PET-OMat-S (machine-learned potential) run on SrHCl (#129) finished: cell volume (6 atoms) = 120.0 Å³
HISS run on YRu₂Ge₂ (#139) finished: cell volume (Z = 2) = 173.4 Å³
PBEsol run on AlGa₂As₃ (#156) finished: cell volume (Z = 1) = 136.7 Å³, volume per atom = 22.79 Å³
r2SCAN run on nickelskutterudite (NiAs₃) (#204) finished: cell volume (Z = 8) = 579.2 Å³, volume per atom = 18.10 Å³
PET-MAD-S 1.6 (machine-learned potential) run on Ca₂MgZnGa₄Al₂ (#21) finished: cell volume = 400.8 Å³, number of atoms in the cell = 20
HSE06 run on W2Mo4AlGa (Pmmm) finished: cell volume = 120.1 Å³, number of atoms in the cell = 8
PBEsol run on HfTiMnPd (P4mm) finished: cell volume = 60.54 Å³, number of formula units Z = 1
r2SCAN run on Pt₄AgCu₅ (#123) finished: cell volume = 136.3 Å³, number of formula units Z = 1